Calculated properties

Y$_{2}$Hf$_{4}$C$_{3}$N$_{3}$ (space group P2/m) / DFT-r2SCAN / unit cell volume 155.5 Å³ / number of atoms in the cell 12
In$_{6}$Al$_{2}$N$_{7}$P (space group Cm) / PET-OMat-S (machine-learned potential) / conventional cell volume 503.0 Å³ / number of formula units Z 2
WGa$_{2}$ (space group Cmcm) / HSE12s / unit cell volume 180.5 Å³ / number of atoms in the cell 12
RbLiGa2S4 (space group I-4) / DFT-PBEsol / cell volume V 371.8 Å³ / number of formula units Z 2
LaYPo$_{2}$ (space group P4/mmm) / DFT-r2SCAN / cell volume V (4 atoms) 137.6 Å³
Ga$_{2}$TeSe$_{2}$ (space group I4$_{1}$md) / DFT-r2SCAN / conventional cell volume 583.4 Å³ / number of atoms in the cell 20 / volume per atom 29.17 Å³
IrRuNi$_{2}$Si$_{2}$ (space group P4mm) / PET-OMat-S (machine-learned potential) / cell volume V (6 atoms) 74.96 Å³
Nb$_{3}$VCN$_{3}$ (space group Pmm2) / DFT-r2SCAN / volume of the conventional unit cell 83.37 Å³ / number of formula units Z 1 / volume per atom 10.42 Å³
Zn3Cd (space group R-3m) / DFT-PBEsol / unit cell volume (hexagonal axes, 12 atoms) 194.0 Å³ / volume per atom 16.16 Å³
CsK$_{2}$LiGe$_{2}$Si$_{2}$ (space group Pnma) / DFT-r2SCAN / volume of the unit cell 997.4 Å³ / number of formula units Z 4
Na7Cu3HgP4 (space group P1) / DFT-r2SCAN / unit-cell volume (15 atoms) 322.0 Å³
cubic zirconium oxide (space group Fm$\bar{3}$m) / DFT-HSE06 / unit-cell volume 130.3 Å³ / number of atoms in the cell 12
Ti2SiGe (space group C2/m) / DFT-PBEsol / volume of the conventional unit cell (8 atoms) 119.3 Å³
InGeP (space group Imm2) / DFT-r2SCAN / cell volume 299.8 Å³ / number of atoms in the cell 12
CuHg$_{2}$GaS$_{4}$ (space group Aem2) / DFT-r2SCAN / volume of the conventional unit cell (Z = 4) 704.6 Å³
LiS (lithium persulfide) (space group P$\bar{6}$m2) / DFT-r2SCAN / volume of the conventional unit cell (4 atoms) 67.24 Å³
tetragonal tungstic oxide (space group P4/ncc) / DFT-PBEsol / volume of the conventional unit cell (16 atoms) 217.6 Å³
TaMnSe$_{5}$ (space group P2$_{1}$/m) / r2SCAN+rVV10 (remark: not the ground state) / conventional cell volume 307.2 Å³ / number of formula units Z 2
NaLiZnTe$_{2}$ (space group P3m1) / PET-OMAD-S (machine-learned potential) / volume of the unit cell 128.3 Å³ / number of formula units Z 1
Cd2OS (space group Pmmn) / DFT-PBEsol / volume of the unit cell (8 atoms) 137.9 Å³ / volume per atom 17.24 Å³
ordered Zr$_{0.75}$Hf$_{0.25}$O$_{2}$ (space group Amm2) / MACE-MPA-0+D3(BJ) (machine-learned potential) / cell volume 274.2 Å³ / number of atoms in the cell 24
galena (PbS) (space group Fm-3m) / HSEsol / volume of the conventional unit cell 204.8 Å³ / number of formula units Z 4
Ca$_{23}$SnGe$_{4}$O$_{32}$ (space group Amm2) / DFT-HSE06 / conventional cell volume (Z = 2) 1678 Å³
YCrGe$_{3}$ (space group P6$_{3}$/mmc) / WC / cell volume (Z = 2) 175.4 Å³